{"formula": "In2B3PSb4", "sg": "R3m", "xc": "PBE", "volume of the unit cell (hexagonal axes, 30 atoms) [Å³]": 669.1}
{"formula": "RbCuCl3", "sg": "P21/c", "xc": "r²SCAN+rVV10", "volume of the unit cell (20 atoms) [Å³]": 500.0, "volume per atom [Å³]": 25.00}
{"formula": "SrLaGaS4", "sg": "P21/m", "xc": "r²SCAN+rVV10", "volume of the unit cell [Å³]": 340.2, "number of formula units Z": 2}
{"formula": "HfSeTe", "sg": "Cm", "xc": "r²SCAN+D3(BJ)", "volume of the unit cell (30 atoms) [Å³]": 849.0}
{"formula": "Ta2WN3", "sg": "Cm", "xc": "r2SCAN", "volume of the unit cell (12 atoms) [Å³]": 126.7, "volume per atom [Å³]": 10.56}
{"formula": "Ge", "sg": "I4/mmm", "xc": "PBEsol", "volume of the unit cell [Å³]": 193.7, "number of atoms in the cell": 8, "volume per atom [Å³]": 24.21}
{"formula": "half-Heusler ScPtSb", "xc": "PET-OMat-S (machine-learned potential)", "volume of the unit cell (12 atoms) [Å³]": 260.9, "volume per atom [Å³]": 21.74}
{"formula": "TiCl4·5H2O", "sg": "C2/c", "xc": "r²SCAN+rVV10", "volume of the unit cell [Å³]": 945.6, "number of formula units Z": 4}